Simulation summary

r2SCAN + SOC predicts that cubic nickel diphosphide (remark: The undoped crystal's own electrons and holes change the coefficient by 10 μV/K or more up to 10²⁰ per cm³ at 300 K, up to 10²⁰ at 600 K and up to 10²¹ at 900 K, and the second set's often at heavier doping and lower temperature too. Those values hang on the overlap, and on giving electrons and holes the same relaxation time. r2SCAN can close a real gap. HSE06 gives these bands no gap) has a Seebeck coefficient at zero doping and 300 K with 1/τ(E) ∝ DOS(E) of 99 uV/K, a Seebeck coefficient at zero doping and 600 K with 1/τ(E) ∝ DOS(E) of 83 uV/K and a Seebeck coefficient at zero doping and 900 K with 1/τ(E) ∝ DOS(E) of 69 uV/K.

r2SCAN + SOC predicts that SnS2 (tin disulfide) [R-3m, no. 166] has a Seebeck coefficient at zero doping and 900 K with 1/τ(E) ∝ DOS(E) of -977 uV/K.

HSE06 + SOC gives ordered ZnTe0.2Se0.8 [R3m, no. 160] a Seebeck coefficient at zero doping and 600 K with 1/τ(E) ∝ DOS(E) of -908 uV/K and a Seebeck coefficient at zero doping and 900 K with 1/τ(E) ∝ DOS(E) of -618 uV/K.

r2SCAN + SOC predicts that MgGa2Te4 [I-4, no. 82] has a Seebeck coefficient at zero doping and 900 K with 1/τ(E) ∝ DOS(E) of -312 uV/K.